Computed values

KSr4B3O9 [Ama2], electrons in the conduction band by r2SCAN + SOC -> Seebeck coefficient at 600 K (doping 1e+18 per cm³) -496 μV/K, Seebeck coefficient at 600 K (doping 1e+19 per cm³) -301 μV/K, Seebeck coefficient at 600 K (doping 1e+20 per cm³) -127 μV/K
Sc2Cu2Sr3O5S2 [I4/mmm], holes by r2SCAN + SOC -> Seebeck coefficient at 600 K (doping 1e+18 per cm³) 694 μV/K, Seebeck coefficient at 600 K (doping 1e+19 per cm³) 496 μV/K, Seebeck coefficient at 600 K (doping 1e+20 per cm³) 298 μV/K, Seebeck coefficient at 600 K (doping 1e+21 per cm³) 106 μV/K
AlAsO3 [R-3], electrons in the conduction band by r2SCAN + SOC -> Seebeck coefficient at 600 K (doping 1e+18 per cm³) -753 μV/K, Seebeck coefficient at 600 K (doping 1e+19 per cm³) -555 μV/K, Seebeck coefficient at 600 K (doping 1e+20 per cm³) -357 μV/K, Seebeck coefficient at 600 K (doping 1e+21 per cm³) -160 μV/K
WBi2O6 [Aea2], electrons in the conduction band by r2SCAN + SOC -> Seebeck coefficient at 600 K (doping 1e+18 per cm³) -631 μV/K, Seebeck coefficient at 600 K (doping 1e+19 per cm³) -433 μV/K, Seebeck coefficient at 600 K (doping 1e+20 per cm³) -238 μV/K, Seebeck coefficient at 600 K (doping 1e+21 per cm³) -69 μV/K
MoZn7 [Fm-3m], holes by r2SCAN + SOC (remark: The undoped crystal's own electrons and holes change the coefficient by 10 μV/K or more up to 10²¹ per cm³ at 300 K, up to 10²¹ at 600 K and up to 10²¹ at 900 K, and the second set's often at heavier doping and lower temperature too. Those values hang on the overlap, and on giving electrons and holes the same relaxation time. HSE06 gives these bands no gap) -> Seebeck coefficient at 600 K (doping 1e+18 per cm³) 4 μV/K, Seebeck coefficient at 600 K (doping 1e+19 per cm³) 4 μV/K, Seebeck coefficient at 600 K (doping 1e+20 per cm³) 4 μV/K, Seebeck coefficient at 600 K (doping 1e+21 per cm³) 4 μV/K
NiDySb [F-43m], holes by r2SCAN + SOC (remark: The undoped crystal's own electrons and holes change the coefficient by 10 μV/K or more up to 10¹⁹ per cm³ at 600 K and up to 10²⁰ at 900 K, and the second set's often at heavier doping and lower temperature too. Those values hang on the gap, and on giving electrons and holes the same relaxation time. In the DFT code and without spin-orbit coupling, HSE06 gives these bands a gap of 0.45 eV) -> Seebeck coefficient at 600 K (doping 1e+18 per cm³) 141 μV/K, Seebeck coefficient at 600 K (doping 1e+19 per cm³) 338 μV/K, Seebeck coefficient at 600 K (doping 1e+20 per cm³) 197 μV/K, Seebeck coefficient at 600 K (doping 1e+21 per cm³) 65 μV/K
V2ZrBaO8 [P-3m1], electrons in the conduction band by HSE06 + SOC -> Seebeck coefficient at 600 K (doping 1e+18 per cm³) -683 μV/K, Seebeck coefficient at 600 K (doping 1e+19 per cm³) -485 μV/K, Seebeck coefficient at 600 K (doping 1e+20 per cm³) -291 μV/K, Seebeck coefficient at 600 K (doping 1e+21 per cm³) -121 μV/K
BaTiF6 [R-3m], holes by r2SCAN + SOC -> Seebeck coefficient at 600 K (doping 1e+18 per cm³) 756 μV/K, Seebeck coefficient at 600 K (doping 1e+19 per cm³) 558 μV/K, Seebeck coefficient at 600 K (doping 1e+20 per cm³) 361 μV/K, Seebeck coefficient at 600 K (doping 1e+21 per cm³) 173 μV/K
antiperovskite AlY3C, electrons in the conduction band by HSE06 + SOC -> Seebeck coefficient at 600 K (doping 1e+18 per cm³) -30 μV/K, Seebeck coefficient at 600 K (doping 1e+19 per cm³) -32 μV/K, Seebeck coefficient at 600 K (doping 1e+20 per cm³) -45 μV/K, Seebeck coefficient at 600 K (doping 1e+21 per cm³) -52 μV/K
Zn3CdS4 [P-43m], holes by r2SCAN + SOC -> Seebeck coefficient at 600 K (doping 1e+18 per cm³) 700 μV/K, Seebeck coefficient at 600 K (doping 1e+19 per cm³) 502 μV/K, Seebeck coefficient at 600 K (doping 1e+20 per cm³) 307 μV/K, Seebeck coefficient at 600 K (doping 1e+21 per cm³) 130 μV/K
InBiSe3 [Cmc2_1], electrons in the conduction band by r2SCAN + SOC (remark: The undoped crystal's own electrons and holes change the coefficient by 10 μV/K or more up to 10¹⁸ per cm³ at 900 K, and the second set's often at heavier doping and lower temperature too. Those values hang on the gap, and on giving electrons and holes the same relaxation time. r2SCAN usually makes a gap too narrow. HSE06 gives these bands a gap of 1.15 eV) -> Seebeck coefficient at 600 K (doping 1e+18 per cm³) -476 μV/K, Seebeck coefficient at 600 K (doping 1e+19 per cm³) -289 μV/K, Seebeck coefficient at 600 K (doping 1e+20 per cm³) -161 μV/K, Seebeck coefficient at 600 K (doping 1e+21 per cm³) -82 μV/K
NaHF2 [I4/mcm], electrons in the conduction band by HSE06 + SOC -> Seebeck coefficient at 600 K (doping 1e+18 per cm³) -509 μV/K, Seebeck coefficient at 600 K (doping 1e+19 per cm³) -313 μV/K, Seebeck coefficient at 600 K (doping 1e+20 per cm³) -135 μV/K
matlockite-type CaHCl, holes by r2SCAN + SOC (remark: The holes are so heavy that they may hop rather than move in bands, which the calculation assumes) -> Seebeck coefficient at 600 K (doping 1e+18 per cm³) 789 μV/K, Seebeck coefficient at 600 K (doping 1e+19 per cm³) 590 μV/K, Seebeck coefficient at 600 K (doping 1e+20 per cm³) 392 μV/K, Seebeck coefficient at 600 K (doping 1e+21 per cm³) 189 μV/K
Ga3Co [P4_2/mnm], holes by r2SCAN + SOC (remark: The undoped crystal's own electrons and holes change the coefficient by 10 μV/K or more up to 10²¹ per cm³ at 300 K, up to 10²¹ at 600 K and up to 10²¹ at 900 K, and the second set's often at heavier doping and lower temperature too. Those values, of which some even have their sign reversed, hang on the overlap, and on giving electrons and holes the same relaxation time) -> Seebeck coefficient at 600 K (doping 1e+18 per cm³) -16 μV/K, Seebeck coefficient at 600 K (doping 1e+19 per cm³) -16 μV/K, Seebeck coefficient at 600 K (doping 1e+20 per cm³) -16 μV/K, Seebeck coefficient at 600 K (doping 1e+21 per cm³) -18 μV/K
Ag2BaSiSe4 [I-42m], holes by HSE06 + SOC -> Seebeck coefficient at 600 K (doping 1e+18 per cm³) 474 μV/K, Seebeck coefficient at 600 K (doping 1e+19 per cm³) 279 μV/K, Seebeck coefficient at 600 K (doping 1e+20 per cm³) 112 μV/K
Ti2Ba3O7 [Fmm2], holes by r2SCAN + SOC (remark: The holes are so heavy that they may hop rather than move in bands, which the calculation assumes) -> Seebeck coefficient at 600 K (doping 1e+18 per cm³) 841 μV/K, Seebeck coefficient at 600 K (doping 1e+19 per cm³) 643 μV/K, Seebeck coefficient at 600 K (doping 1e+20 per cm³) 445 μV/K, Seebeck coefficient at 600 K (doping 1e+21 per cm³) 246 μV/K